r²SCAN+SOC gives a neutral Se vacancy (6-fold site) in a sheet of In3Se4 (28-atom cell, In-rich) an energy of formation of 1.0 eV.
r²SCAN predicts that Be4B (space group P4/nmm) has an orbital-resolved DOS at E_F for B 2p (eV⁻¹ per B atom) of 0.11.
HSE gives SrCa5S6 (space group C2/m) a high-frequency dielectric constant of 4.38, a refractive index n of 2.09, a birefringence of 0.001, a sub-bandgap reflectance of 0.125 and an α_e of 36.2 Å³ per formula unit.
GGA-PBEsol gives iridium on the copper site (IrCu) in C16 Al2Cu (with 25% iridium) a D(E) averaged from about 0.4 eV below to about 0.4 eV above E_F of 0.383 states/eV per atom.
r²SCAN+rVV10 predicts that Pm-3m CoAl(110) on P63/mmc K3P(10-10) has a minimum interfacial distance of 2.95 Å and an interface dipole of 2.95 eV.
r²SCAN predicts that Pd7Al12 (space group Pm) has a crystallographic density D_x of 5.69 g/cm^3, a decomposition energy ΔE_d (compound minus competing phases) of 44 meV/atom, a cohesive energy (E_coh) of 4.48 eV per atom and a N(E_F) of 0.28 per eV per atom.
DFT-LDA predicts that TiVSi2C4 (space group Pm) has a D(E) averaged from about 0.4 eV below to about 0.4 eV above E_F of 0.430 states/eV per atom and a mixing energy relative to TiSi3C4 and TiV3C4 in the Pmm2 structure of 76.13 meV/atom.
r²SCAN with HSE06's shift predicts that amorphous Ge48Se27Te25 (remark: a learned potential made the glass) has a refractive index (1550 nm) of 4.222.
r²SCAN+rVV10 gives amorphous Al84Si16 oxide (remark: a learned potential made the glass) a mass density ρ_m of 3.01 g/cm^3.
r²SCAN predicts that Na3RhTi2S6 (space group C2/m) has a b-axis electron effective mass of 1.7 mₑ, an electron effective mass m_e* along the c direction of 2.4 mₑ and a m_e* (⊥ bc) of 22 mₑ.
r²SCAN + SOC predicts that holes in MgAl2Te2Se2 (space group C2) has a Seebeck coefficient α for a doping density of 1e+18/cm³ at 300 K of 568 μV K⁻¹, a Seebeck coefficient α for a doping density of 1e+19/cm³ at 300 K of 376 μV K⁻¹, a Seebeck coefficient α for a doping density of 1e+20/cm³ at 300 K of 217 μV K⁻¹ and a Seebeck coefficient α for a doping density of 1e+21/cm³ at 300 K of 78 μV K⁻¹.
r²SCAN gives Rh4Pt4Sn (space group I4/mmm) an EFG V_zz (Sn) of -1.78 ×10²¹ V/m² and a quadrupole asymmetry parameter for tin of 0.00.
r²SCAN+rVV10 gives amorphous Al54Hf46 oxynitride with 31% N (remark: a learned potential made the glass) a mass density ρ_m of 6.67 g/cm^3.
HSE gives PbAs2O6 (space group P63/mcm) a computed band gap E_g of 4.0 eV.
r²SCAN+rVV10 predicts that NbBr3Cl (space group C2/m) has a hull distance of 14 meV/atom, a cohesive energy (E_coh) of 3.69 eV per atom and a crystallographic density D_x of 4.44 g/cm^3.
r²SCAN+U predicts that CsHg2UI6 (space group R-3) has a mean Bader atomic volume of cesium of 41.3 Å^3, a mean Bader atomic volume of mercury of 48.2 Å^3, a mean Bader atomic volume of uranium of 20.7 Å^3 and a mean Bader atomic volume of iodine of 52.0 Å^3.